Simulation summary

Formula & Symmetry & Theory & Intraband plasma frequency [eV] & rms band velocity at the Fermi level [×10⁵ m/s] & Bulk resistivity × electron mean free path [×10⁻¹⁶ Ω m²] & Minimum plasma energy ħω_p [eV] & Maximum plasma energy ħω_p [eV] & ρ0λ along the best axis [×10⁻¹⁶ Ω m²] \\
\hline
CaMgPtIn & Cmc21 & r²SCAN & 4.08 & 5.94 & 19.5 & 2.49 & 4.74 & 13.7 \\